Simulation summary

formula & symmetry & functional & result \\
\hline
AgAlS2 & P-4m2 & SevenNet-l3i5 (machine-learned potential) & unit cell volume 86.90 Å³; number of atoms in the cell 4 \\
SbGaS₃ & R3c & r2SCAN & unit-cell volume (hexagonal axes, 30 atoms) 677.8 Å³ \\
Th₂AlH₄ & I4/mcm & r2SCAN & unit-cell volume (Z = 4) 379.7 Å³ \\
BaCu₂S₂ & I4/mmm & vdW-DF-cx & cell volume V 188.1 Å³; number of atoms in the cell 10; volume per atom 18.81 Å³ \\